Simulation summary

## NiIr₇ (Fm3̄m)
PBEsol+DMFT results
coefficient of the T-linear term in the electronic heat capacity: 41.840 mJ/(mol K²)

## Cu4Hg2Zn (R-3)
a learned potential, quasi-harmonic to first order, at constant pressure, without any electrons' part, on a structure that the potential relaxed and DFT didn't results
Cp at 300 K (MLIP): 177.8 J/(mol K)

## W₆₄Y₃₆ metallic glass
DFT-r2SCAN results
remark: a learned potential made the glass; the alloy has partly unmixed
vibrational contribution to the entropy at 300 K: 4.90 k_B per atom
zero point energy EZP: 23.1 meV atom⁻¹

## V₆MoCr₅ (Cmmm)
DFT-r2SCAN results
convex hull distance ΔE_hull: 56 meV atom⁻¹
E_coh: 4.24 eV/atom
density of states at the Fermi level: 1.04 per eV per atom
γ_band: 29.4 mJ/(mol K²)
mass per unit volume: 7.03 g/cm3

## LaPtCuSi₂ (I4̄m2)
DFT-r2SCAN results
convex hull distance ΔE_hull: 34 meV atom⁻¹
E_coh: 5.45 eV/atom
density of states at the Fermi level: 0.37 per eV per atom
γ_band: 4.30 mJ/(mol K²)
mass per unit volume: 8.50 g/cm3
formation enthalpy with spin-orbit coupling: -0.872 eV/atom

## Zr4Co3Rh (R-3m)
DFT-r2SCAN results
convex hull distance ΔE_hull: 18 meV atom⁻¹
E_coh: 5.74 eV/atom
density of states at the Fermi level: 0.59 per eV per atom
γ_band: 11.12 mJ/(mol K²)
mass per unit volume: 7.92 g/cm3

## LaAm₄O(BO₃)₃ (Cm)
DFT-r2SCAN results
convex hull distance ΔE_hull: 60 meV atom⁻¹
E_coh: 6.28 eV/atom
density of states at the Fermi level: 0.06 per eV per atom
γ_band: 2.7 mJ/(mol K²)
mass per unit volume: 8.27 g/cm3
formation enthalpy with spin-orbit coupling: -2.917 eV/atom

## Y₂VO₄(AsO₄) (I4̄m2)
r²SCAN, harmonic, at constant volume results
harmonic vibrational heat capacity at 298 K calculated with r2SCAN: 220 J/(mol K)

## ZnGa₇Al₄ (P1̄)
DFT-r2SCAN results
convex hull distance ΔE_hull: 111 meV atom⁻¹
E_coh: 2.87 eV/atom
density of states at the Fermi level: 0.36 per eV per atom
γ_band: 10.3 mJ/(mol K²)
mass per unit volume: 5.49 g/cm3

## CoPt, (10-10) film, about 9 Å thick
PBEsol+DMFT results
coefficient of the T-linear term in the electronic heat capacity: 47.10 mJ/(mol K²)

## La₂RhBi₄ (P4̄m2)
r²SCAN+rVV10 results
convex hull distance ΔE_hull: 80 meV atom⁻¹
E_coh: 4.26 eV/atom
density of states at the Fermi level: 0.82 per eV per atom
γ_band: 13.58 mJ/(mol K²)
mass per unit volume: 9.59 g/cm3
formation enthalpy with spin-orbit coupling: -0.765 eV/atom

## MnHf₄S₈ (R3̄m)
DFT-r2SCAN results
convex hull distance ΔE_hull: 18 meV atom⁻¹
E_coh: 5.69 eV/atom
density of states at the Fermi level: 0.28 per eV per atom
γ_band: 8.6 mJ/(mol K²)
mass per unit volume: 6.25 g/cm3
formation enthalpy with spin-orbit coupling: -1.664 eV/atom

## Pd₂NbIn (P4/mmm)
DFT-r2SCAN results
convex hull distance ΔE_hull: 74 meV atom⁻¹
E_coh: 4.64 eV/atom
density of states at the Fermi level: 0.65 per eV per atom
γ_band: 6.12 mJ/(mol K²)
mass per unit volume: 10.41 g/cm3

## CsCl-type AlRu
PBEsol+DMFT results
coefficient of the T-linear term in the electronic heat capacity: 4.562 mJ/(mol K²)

## dicobalt phosphide (Co2P) (Fm3̄m)
PBEsol, harmonic, at constant volume results
isochoric heat capacity at T = 298 K from harmonic lattice dynamics (DFT-PBEsol): 63.0 J/(mol K)
measured: Co2P (Pnma): heat capacity = 64.8 J/(mol K) (298 K)

## strontium oxide (SrO) (P6₃/mmc)
PET-OMAD-S (machine-learned potential) results
lowest zone-center optical phonon frequency (negative if imaginary): 121.5 1/cm
directionally averaged linear coefficient of thermal expansion (CTE) at 300 K: 9.134 ppm/°C
linear thermal expansion coefficient perpendicular to the c axis at 300 K: 7.124 ppm/°C
c-axis coefficient of thermal expansion (CTE) at 300 K: 13.15 ppm/°C
mean Gruneisen parameter ⟨γ⟩ (300 K): 1.086
Cp at 300 K: 44.82 J/(mol K)
measured: SrO (Fm-3m): heat capacity = 44.5 J/(mol K) (298.15 K); SrO (NaCl type, Fm-3m): linear thermal expansion coefficient = 13.7 10⁻⁶/K (273 to 573 K), linear thermal expansion coefficient = 13.5 10⁻⁶/K; SrO (cubic, Fm-3m): linear thermal expansion coefficient = 13.5 10⁻⁶/K (293 to 923 K); SrO (rock-salt, Fm-3m): Grüneisen parameter = 1.68 (thermodynamic, from thermal expansion, compressibility and specific heat)

## TiCu₄ (I4/m)
PBEsol+DMFT results
coefficient of the T-linear term in the electronic heat capacity: 7.060 mJ/(mol K²)

## Ca₂HfZrP₄ (P2/m)
DFT-r2SCAN results
convex hull distance ΔE_hull: 0.0 meV atom⁻¹
E_coh: 5.19 eV/atom
density of states at the Fermi level: 0.11 per eV per atom
γ_band: 2.00 mJ/(mol K²)
mass per unit volume: 4.66 g/cm3
formation enthalpy with spin-orbit coupling: -1.467 eV/atom

## BaAg₂ZnAl (Imm2)
DFT-r2SCAN results
convex hull distance ΔE_hull: 91 meV atom⁻¹
E_coh: 2.76 eV/atom
density of states at the Fermi level: 0.47 per eV per atom
γ_band: 5.50 mJ/(mol K²)
mass per unit volume: 6.29 g/cm3

## La₃Pd₇P₄ (C2/m)
DFT-r2SCAN results
convex hull distance ΔE_hull: 60 meV atom⁻¹
E_coh: 4.92 eV/atom
density of states at the Fermi level: 0.31 per eV per atom
γ_band: 10.2 mJ/(mol K²)
mass per unit volume: 8.20 g/cm3

## CeMg2Si2 (P4/mmm)
DFT-r2SCAN results
convex hull distance ΔE_hull: 0.0 meV atom⁻¹
E_coh: 3.83 eV/atom
density of states at the Fermi level: 0.51 per eV per atom
γ_band: 6.05 mJ/(mol K²)
mass per unit volume: 3.89 g/cm3

## Pd₃Se₂ (Cmcm), on the lattice of Ni3Se2
PBEsol+DMFT results
coefficient of the T-linear term in the electronic heat capacity: 5.720 mJ/(mol K²)

## BaBi (C2/m)
r²SCAN+rVV10 results
convex hull distance ΔE_hull: 59 meV atom⁻¹
E_coh: 3.43 eV/atom
density of states at the Fermi level: 0.18 per eV per atom
γ_band: 0.84 mJ/(mol K²)
mass per unit volume: 6.92 g/cm3
formation enthalpy with spin-orbit coupling: -1.048 eV/atom

## AuZn intermetallic
DFT-r2SCAN results
(V_compound − V_elements)/V_elements: -2.38 %
formation energy: -42.6 kJ/mol
energy relative to competing phases: -9.2 kJ/mol
Young's modulus: 70.1 GPa
bulk modulus of elasticity: 136 GPa
modulus of rigidity: 25 GPa

## Sn₅Te₆ (R3̄m)
r²SCAN+rVV10 results
convex hull distance ΔE_hull: 0.0 meV atom⁻¹
E_coh: 3.21 eV/atom
density of states at the Fermi level: 0.42 per eV per atom
γ_band: 11.0 mJ/(mol K²)
mass per unit volume: 6.45 g/cm3
formation enthalpy with spin-orbit coupling: -0.260 eV/atom

## Fe₂Pd₉Cu (P4/mmm)
DFT-r2SCAN results
convex hull distance ΔE_hull: 22 meV atom⁻¹
E_coh: 4.30 eV/atom
density of states at the Fermi level: 0.77 per eV per atom
γ_band: 21.7 mJ/(mol K²)
mass per unit volume: 10.96 g/cm3

## Na3Mn2Br8 (C2/m)
r²SCAN+U+rVV10 results
convex hull distance ΔE_hull: 77 meV atom⁻¹
density of states at the Fermi level: 0.43 per eV per atom
γ_band: 13.3 mJ/(mol K²)
mass per unit volume: 3.86 g/cm3

## Cs₄Mn₃Cl₁₀ (I4/mmm)
r²SCAN+U+rVV10 results
constant-volume heat capacity at 50 K: 189 J/(mol K)
constant-volume heat capacity at 100 K: 321 J/(mol K)
constant-volume heat capacity at 200 K: 391 J/(mol K)
constant-volume heat capacity at 298 K: 408 J/(mol K)
constant-volume heat capacity at 600 K: 420 J/(mol K)
constant-volume heat capacity at 1000 K: 423 J/(mol K)

## Ba₆Te₅Se (C2/m)
r²SCAN+rVV10 results
50 K vibrational entropy: 119 J/(mol K)
100 K vibrational entropy: 278 J/(mol K)
200 K vibrational entropy: 473 J/(mol K)
298 K vibrational entropy: 589 J/(mol K)
600 K vibrational entropy: 797 J/(mol K)
1000 K vibrational entropy: 949 J/(mol K)

## LaAg3Zn2 (P6/mmm)
DFT-r2SCAN results
convex hull distance ΔE_hull: 33 meV atom⁻¹
E_coh: 2.81 eV/atom
density of states at the Fermi level: 0.52 per eV per atom
γ_band: 7.32 mJ/(mol K²)
mass per unit volume: 8.23 g/cm3

## Sr₂InSn (Fm3̄m)
DFT-r2SCAN results
convex hull distance ΔE_hull: 116 meV atom⁻¹
E_coh: 2.91 eV/atom
density of states at the Fermi level: 0.64 per eV per atom
γ_band: 6.00 mJ/(mol K²)
mass per unit volume: 5.11 g/cm3
formation enthalpy with spin-orbit coupling: -0.604 eV/atom

## TaMoC2 (P-6m2), 1 + 1 superlattice
PBEsol+DMFT results
coefficient of the T-linear term in the electronic heat capacity: 5.228 mJ/(mol K²)